Computed values

Ag2CuAuF6 (P-1) / r²SCAN / energy above hull: 68 meV/atom / cohesive energy: 3.15 eV/atom / density: 7.21 g/cm³ / formation energy with spin-orbit coupling: -1.317 eV/atom
6H-perovskite Ba3MgSb2O9 / r²SCAN / shear modulus: 57.5 GPa / Young's modulus: 147 GPa / Poisson ratio: 0.28 / density: 6.36 g/cm³ / hydrostatic bulk modulus: 111 GPa / universal anisotropy index: 0.54